Calculated properties

[r2SCAN] SrIn3 (space group P63/mmc), Sr 3d core level, reference: strontium, in space group 225: Fermi-referenced EB = 133.22 eV, core-level shift = -0.98 eV, initial-state contribution to the core-level shift = -1.03 eV, final-state screening contribution to the chemical shift = 0.06 eV
[HSE06] delta-tungsten monocarbide, C 1s core level: Fermi-referenced EB = 282.16 eV
[r2SCAN] hexagonal yttrium disilicide, Y 3d core level, reference: yttrium, in space group 194: Fermi-referenced EB = 156.20 eV, core-level shift = 0.40 eV, initial-state contribution to the core-level shift = 0.20 eV, final-state screening contribution to the chemical shift = 0.19 eV
[r2SCAN] CrB-type vanadium monoboride, V 2p core level, reference: vanadium, in space group 229: Fermi-referenced EB = 512.88 eV, core-level shift = 0.78 eV, initial-state contribution to the core-level shift = 0.59 eV, final-state screening contribution to the chemical shift = 0.18 eV